First-principles data

Task: estimate the r2SCAN+D3(BJ) result for In6Ga2Te3Se5 (Pm).
Answer: unit-cell volume 491.7 Å³, number of atoms in the cell 16 and volume per atom 30.73 Å³

Task: estimate the vdW-DF-cx result for cubic antiperovskite Ba₃NAs.
Answer: unit-cell volume (5 atoms) 154.1 Å³ and volume per atom 30.81 Å³

Q: What does HISS give for Mg₂C₃ (C2/m)?
A: The unit-cell volume (10 atoms) is 107.4 Å³ and the volume per atom is 10.74 Å³.

Q: What does PBEsol give for B2 NiZn?
A: The unit-cell volume (2 atoms) is 22.91 Å³.

Q: What does r2SCAN+D3(BJ) give for Hf2TaNbS4Se4 (C2/m)?
A: The unit-cell volume is 530.4 Å³ and the number of formula units Z is 2.

Task: estimate the MACE-MPA-0+D3(BJ) (machine-learned potential) result for InScO₃ (P3m1).
Answer: unit-cell volume 67.72 Å³ and number of formula units Z 1

Q: What does r2SCAN give for Zr₄SnC₂Sb (P6̄m2)?
A: The unit-cell volume is 144.4 Å³ and the number of atoms in the cell is 8.

Q: What does r2SCAN give for Ca₅PdAu₄ (P4/mmm)?
A: The unit-cell volume is 230.7 Å³, the number of atoms in the cell is 10 and the volume per atom is 23.07 Å³.

Q: What does PET-OMAD-S (machine-learned potential) give for NbIr (Pmma)?
A: The unit-cell volume is 62.45 Å³ and the number of formula units Z is 2.

Task: estimate the mBEEF result for Hf₄ZnGaN₂ (P6̄m2).
Answer: unit-cell volume 121.0 Å³ and number of formula units Z 1

Task: estimate the MACE-MPA-0 (machine-learned potential) result for K₂ZnC₂O₆ (R3̄m).
Answer: unit-cell volume (hexagonal axes) 434.4 Å³ and number of atoms in the cell 33

Task: estimate the r2SCAN result for V₃Re₄N₅ (P6̄m2).
Answer: unit-cell volume 119.8 Å³, number of formula units Z 1 and volume per atom 9.980 Å³

Q: What does rigid-ion Morse (force field) give for sapphire (Al₂O₃)?
A: The unit-cell volume (hexagonal axes) is 250.1 Å³ and the number of atoms in the cell is 30.

Q: What does LDA give for LaFe2Ge2 (I4/mmm)?
A: The unit-cell volume (Z = 2) is 162.3 Å³ and the volume per atom is 16.23 Å³.

Q: What does SevenNet-0 (machine-learned potential) give for Li₂NbBiO₆ (R3)?
A: The unit-cell volume (hexagonal axes, 30 atoms) is 371.7 Å³.

Q: What does PET-MAD-S 1.6 (machine-learned potential) give for face-centered cubic Cu?
A: The unit-cell volume (4 atoms) is 45.85 Å³.